formula; symmetry; functional; states at the Fermi level [per eV per atom]
NiZn2; Pnma; DFT (r2SCAN); 0.29
intermetallic HfTi4Ru; C2/m; DFT (r2SCAN); 0.80
La6Sb2AsSe3; C2/m; r2SCAN+rVV10; 0.40
La3ScP5; P63/mcm; DFT (r2SCAN); 0.27
Mg2Cu4Ga3; Cmce; DFT (r2SCAN); 0.33
AuGe13Si17P; Pm; DFT (r2SCAN); 0.077
Sc6Bi2Sb3Te; C2/m; r2SCAN+rVV10; 0.24
intermetallic LaY2Mg; Immm; DFT (r2SCAN); 1.29
Ba3NiC4; C2/m; DFT (r2SCAN); 0.42
LaPtCuSn2; I-4m2; DFT (r2SCAN); 0.38
intermetallic Ti11Ni4Ga9; Cmmm; DFT (r2SCAN); 0.47
YTe; P-6m2; r2SCAN+rVV10; 0.28
intermetallic La6FeRh2; P2_1/c; DFT (r2SCAN); 0.82
ZrPtSi; Pnma; DFT (r2SCAN); 0.085
Sc3S2; R-3c; DFT (r2SCAN); 0.73
La2C2Se; C2/c; DFT (r2SCAN); 0.27
intermetallic La2Ag2Au3; Cmcm; DFT (r2SCAN); 0.54
Y2Ir4ZnGe3 (yttrium iridium zinc germanide); P-4m2; DFT (r2SCAN); 0.57
NaBaIr; R-3m; DFT (r2SCAN); 0.65
intermetallic Ta2RhGa3; P6_3/mmc; DFT (r2SCAN); 0.51
La6TeBr8; R-3; r2SCAN+rVV10; 0.50
intermetallic Ca2Mg2Cu; Ibam; DFT (r2SCAN); 0.64
CuAu5Zn8; I-4; DFT (r2SCAN); 0.29
Pd6Cu5Ag; Cmmm; DFT (r2SCAN); 0.44